r2SCAN, against HSE06's band edges run on Be3Po2Te in Cmc21, interstitial H finished: defect's donor level, below the conduction-band bottom = 2.19 eV, defect's acceptor level, above the valence-band top = 0.37 eV, defect's deepest level, from the nearer band edge = 0.37 eV, formation energy of interstitial H⁺ at the valence-band top = 1.69 eV
r2SCAN+rVV10, against HSE06's band edges run on beta-indium(II) selenide in P6₃/mmc, Niᵢ finished: defect's donor level, below the conduction-band bottom = 0.91 eV, defect's deepest level, from the nearer band edge = 0.29 eV
r2SCAN, against HSE06's band edges run on tetragonal dicopper sulfide, Hᵢ finished: defect's donor level, below the conduction-band bottom = 0.87 eV, defect's acceptor level, above the valence-band top = 1.36 eV, defect's deepest level, from the nearer band edge = 0.86 eV, formation energy of interstitial H⁺ at the valence-band top = 0.88 eV
r2SCAN, against HSE06's band edges run on monoclinic Li₅TaO₅ (lithium tantalum oxide) in C2/m, Ir_Ta finished: defect's donor level, below the conduction-band bottom = 3.54 eV, defect's acceptor level, above the valence-band top = 2.70 eV, defect's deepest level, from the nearer band edge = 2.67 eV, peak of the defect's emission = 1.75 eV, defect's classical barrier to capture = 0.81 eV
r2SCAN, against HSE06's band edges run on orthorhombic Cu2 Li2 Se1 Si1 Te3 in Pnma, Hᵢ finished: defect's donor level, below the conduction-band bottom = 1.09 eV, defect's acceptor level, above the valence-band top = 0.46 eV, defect's deepest level, from the nearer band edge = 0.46 eV, formation energy of interstitial H⁺ at the valence-band top = 1.29 eV
r2SCAN, against HSE06's band edges run on antifluorite Li2Se in Fm-3m, interstitial H finished: defect's donor level, below the conduction-band bottom = 1.77 eV, defect's acceptor level, above the valence-band top = 2.04 eV, defect's deepest level, from the nearer band edge = 1.77 eV, formation energy of interstitial H⁺ at the valence-band top = 0.50 eV